monoclinic PtSeO3 (C2/m) by HSE06 => theoretical smallest direct gap 2.14 eV, theoretical E_gap with SO coupling 2.00 eV, theoretical direct band gap with SOC 2.03 eV
orthorhombic Sb2Se5 (Fdd2) by HSE06 => theoretical smallest direct gap 1.62 eV
orthorhombic Cu2Pt4SiB2S10 (P222_1) by HSE06 => theoretical smallest direct gap 1.73 eV
monoclinic Ca3P2F (C2/c) by HSE06 => theoretical smallest direct gap 2.17 eV, theoretical E_gap with SO coupling 1.95 eV